First-principles data

- CuGePSe (R3m), partner: MgO(001), face: (1 1 0): r2SCAN+rVV10 adhesion energy per unit area on MgO(001) at the r²SCAN+rVV10 level 0.29 J/m²